When the 99Ru Mössbauer spectrum of Rb3NaRu2O8 in P-3m1 is calculated with DFT (r2SCAN), the isomer shift at Ru nuclei with respect to a metallic Ru absorber is 0.45 mm/s, the e²qQ for Ru is 0.09 mm/s, the EFG tensor eigenvalue Vzz for Ru is 1.22 ×10²¹ V/m² and the η of the EFG at Ru is 0.01. We ran DFT (PBEsol) on tetragonal MgBa2S2Cl2 in I4/mmm and found that its conduction-band effective mass is 0.86 m0. We ran r²SCAN+rVV10 on amorphous Sn80Hf20 oxide (remark: a learned potential made the glass) and found that its average Born effective charge of Hf is 4.92 e, its average Born effective charge of O is -2.15 e and its average Born effective charge of Sn is 4.15 e. When hexagonal Sr3Ba2Si7 in P-62m is calculated with DFT (r2SCAN), the elastic constant C11 is 95.4 GPa, the elastic constant C12 is 31.0 GPa, the elastic constant C13 is 24.1 GPa, the elastic constant C33 is 104 GPa and the elastic constant C44 is 30.4 GPa. We ran r²SCAN-L on Cu replacing Au in cubic Au12Ge in Im-3 (4.17% Cu) (remark: doubtful) and found that its density of electronic states g(E) within roughly 0.4 eV on either side of the Fermi level is 0.355 states/eV per atom. We ran MACE-MPA-0 (machine-learned potential) on tetragonal Mn4V2GeSi in I4mm and found that its volume is 11.8 Å³/atom. When the (21-30) surface of Zr3Ti2Ga3 in P63/mcm is calculated with DFT (r2SCAN), the E_surf is 2.02 J/m2. When the (11-20) surface of hexagonal CuY3SiS7 in P63 (outermost layer Y (out of YS), subsurface Y, S (out of YS) and S, from the bulk band edges) is calculated with hybrid DFT (HSE06), the surface ionisation energy is 4.70 eV. We ran DFT (r2SCAN) on monoclinic Pb2CdMgCs4 in C2/m and found that its hull distance is 0.0 meV atom⁻¹, its E_coh per atom is 1.66 eV atom⁻¹, its mass per unit volume is 4.65 g cm⁻³ and its formation energy with SOC is -0.283 eV atom⁻¹. When tetragonal LaBa3 in P4/mmm is calculated with DFT (r2SCAN) (remark: doubtful), the density of electronic states g(E) within roughly 0.2 eV on either side of the Fermi level is 1.112 states/eV per atom. When tetragonal CoMgF4 in I41md is calculated with r²SCAN+U shifted to the HSE06 gap, the direct optical absorption onset E_onset at 1 μm⁻¹ is 6.43 eV, the calculated energy difference ΔE (absorption onset minus band gap) is 1.24 eV, the direct optical absorption onset E_onset at 10 μm⁻¹ is 8.00 eV, the coefficient of direct absorption for 589 nm light is 0.00 per μm and the ideal PCE at 0.5 μm absorber thickness (direct transitions only) is 0.0 %. We ran EAM (force field) on orthorhombic Pt5Mo in Cmmm (remark: without LO-TO splitting) and found that its top zone-centre optical mode is 177 cm^-1. When an ultrathin sheet of trigonal magnesium diiodide (MgI2) in P3m1 (2 layers) is calculated with r²SCAN+D3(BJ), the cleavage energy is 0.20 J/m2. When Ca2Rh2Ge in C2/c is calculated with DFT (r2SCAN), the volume is 20.5 Å³/atom. We ran r²SCAN with spin–orbit coupling on rhombohedral Pt3MnTe8 in R-3m and found that its μ₀M_spin is 0.11 T. When orthorhombic Hg2Zn3S4Te in Imm2 is calculated with PET-OMat-S (machine-learned potential), the B0 is 55 GPa.